First-principles data

* LaYS2F2 [P4mm]: r²SCAN shifted to the HSE06 gap calculated absorption threshold measured from the band-gap energy 0.51 eV, direct-transition absorption onset at α = 10 × 10⁴ cm⁻¹ 4.39 eV, optical absorption coefficient for vertical transitions at a wavelength of 589 nm 0.00 per μm, η<sub>max</sub> of an ideal 0.5 μm thick solar cell (direct transitions only) 7.7 %